Calculated properties

| Compound | Space group | Method | Result |
|---|---|---|---|
| rucklidgeite (PbBi<sub>2</sub>Te<sub>4</sub>) | R-3m | r2SCAN+rVV10 | cell volume (hexagonal axes, Z = 3) 730.4 Å³ |
| TiNb<sub>3</sub>Al<sub>4</sub> | Pm | hybrid DFT (HSE06) | unit cell volume (Z = 1) 131.5 Å³ |